Computed values

Within r²SCAN, Mg3ScAsO16S3 (space group No. 115) is found to have a crystallographic density Dx of 3.58 g/cm3, an E_hull (compound itself excluded from the hull) of 62 meV/atom and an energy of cohesion of 4.91 eV/atom.
Within r²SCAN+rVV10, amorphous silicon lanthanum oxynitride (Si0.8La0.2O1.358N0.361) (remark: a learned potential made the glass) is found to have a dens. of 3.395 g/cm3, a modulus of elasticity of 92.393 GPa, a mean cationic coordination number ⟨CN⟩ of 4.532, an average bond length d_avg of 1.909 angstrom and a formation energy of -2.678 eV/atom.
Rb2SnPbAsBi (space group No. 156) (P3m1 chemical order, 50% hetero-pairs) was studied in HSE, where its crystallographic density Dx equals 5.633 g/cm3, its average nearest-neighbor distance equals 3.123 angstrom, its cell parameter a equals 8.873 angstrom and its c equals 13.50 angstrom.
Within GGA-PBEsol, LuAu2Si2 (space group I4/mmm) is found to have a crystallographic density Dx of 11.75 g/cm3, an average nearest-neighbor distance of 2.543 angstrom, a cell parameter a of 4.179 angstrom, a c of 10.12 angstrom and a mean Lu-site bond distance (CN = 16) of 3.223 angstrom.
Within r²SCAN+rVV10, amorphous Si0.76Y0.13Al0.11Ox (remark: a learned potential made the glass) is found to have a dens. of 2.738 g/cm3, a modulus of elasticity of 79.783 GPa, a mean cationic coordination number ⟨CN⟩ of 4.270, an average bond length d_avg of 1.760 angstrom and a formation energy of -3.080 eV/atom.
Within r²SCAN, SrMg15O16 (space group Im-3m) is found to have a crystallographic density Dx of 3.73 g/cm3, an E_hull (compound itself excluded from the hull) of 80 meV/atom and an energy of cohesion of 5.17 eV/atom.
Within r²SCAN+rVV10, amorphous yttrium-oxygen (40 at.% Y and 60 at.% O) (remark: a learned potential made the glass) is found to have a mass density ρm of 5.06 g/cm3.
Within r²SCAN, intermetallic RuCrCoGa (space group No. 216) (remark: doubtful) is found to have a crystallographic density Dx of 9.402 g/cm3, an average nearest-neighbor distance of 2.528 angstrom, a cell parameter a of 5.839 angstrom and a mean Cr-site bond distance (CN = 8) of 2.528 angstrom.
Within r²SCAN+U+rVV10, VS2F5 (space group No. 1) is found to have a crystallographic density Dx of 2.74 g/cm3.
Cu2CoTi3P6O24 (space group No. 1) was studied in r²SCAN+U, where its crystallographic density Dx equals 3.44 g/cm3.
AgYBaTeSe2 (space group No. 63) was studied in r²SCAN+rVV10 (remark: elastically unstable), where its crystallographic density Dx equals 5.88 g/cm3.
Within r²SCANh, the lanthanum gallium arsenide LaGa26As27 (space group No. 216) is found to have a crystallographic density Dx of 5.28 g/cm3 and an E_hull (compound itself excluded from the hull) of 58 meV/atom.
Within r²SCAN+rVV10, amorphous In0.44Sn0.28Al0.21Ga0.07O1.64 (remark: a learned potential made the glass) is found to have a dens. of 6.104 g/cm3, a modulus of elasticity of 127.462 GPa, a mean cationic coordination number ⟨CN⟩ of 5.496, an average bond length d_avg of 2.058 angstrom and a formation energy of -2.072 eV/atom.
the copper mercury aluminum telluride CuHg2AlTe4 (space group No. 121) was studied in r²SCAN+rVV10, where its crystallographic density Dx equals 6.79 g/cm3, its E_hull (compound itself excluded from the hull) equals 7 meV/atom and its energy of cohesion equals 2.68 eV/atom.
Within r²SCAN+U+rVV10, Fe2OAs4F24 (space group No. 26) is found to have a crystallographic density Dx of 3.40 g/cm3 and an E_hull (compound itself excluded from the hull) of 49 meV/atom.
Within a learned potential, amorphous silicon aluminum oxynitride (Si0.73Al0.27O1.38N0.324) is found to have a dens. of 2.535 g/cm3, a total atomic number density of 75.880 atoms/nm³ and a mean cationic coordination number of 4.043.